Calculated properties

AlCoNiCu (Pmmm) was studied in PBEsol+SOC, where its magnetic moment equals 0.18 μB/atom.

Mn1 O7 Sr3 Ti1 (I4mm) was studied in r²SCAN+U, where its magnetic moment equals 0.00 μB/atom.

Within r²SCAN+rVV10, TlCu2SiSe4 (I-42m) is found to have a magnetic moment of 0.00 μB/atom.

Ca1 K2 O4 Rh1 (P2/m) was studied in r²SCAN, where its magnetic moment equals 0.12 μB/atom.

Within r²SCAN, CrNiRh4Ga2 (P4/mmm) is found to have a magnetic moment of 0.59 μB/atom.

Within r²SCAN, Al6 Gd1 Y1 (P-6m2) is found to have a magnetic moment of 0.00 μB/atom.

B4 Ir1 Ru1 Zr2 (Pmn21) was studied in r²SCAN, where its magnetic moment equals 0.00 μB/atom.

Cd1 O6 Pb1 U1 (Cmmm) was studied in HSEsol, where its magnetic moment equals 0.00 μB/atom.

Rb2HgPaCl6 (R3) was studied in r²SCAN+rVV10, where its magnetic moment equals 0.10 μB/atom.

TlUTe2Br (P21/m) was studied in r²SCAN+rVV10, where its magnetic moment equals 0.40 μB/atom.

Within GGA-PBEsol, Ag3 Al4 Co2 In1 (Amm2) is found to have a magnetic moment of 0.08 μB/atom.

Mo1 O8 Sr1 V2 (C2/m) (biaxial ε∥ = -2.25%, (010) plane) was studied in ωB97X, where its magnetic moment equals 0.17 μB/atom.